Computed values

compound, space group, theory, layer thickness between outermost nuclei [Å], layer strain when freed [%], layer spacing in the crystal [Å], shortest contact between layers [Å]
Ni2Ba2Si, #166, r2SCAN+rVV10, 5.16, 0.4, 9.22, 3.99